[r²SCAN] Ta4VRu3 [#123]: bulk elastic modulus = 260 GPa